Formula  Theory  E_coh (AFQMC) [eV/atom]  Ratio of the correlation contribution to the total cohesive energy [%]  expt.
spinel trisilicon tetranitride  AFQMC on cohesion (with the RPA's size correction)  5.97  41  Si3N4 (hexagonal): cohesive energy = 5.93 eV per atom (atomization energy from thermochemical data at 298 K)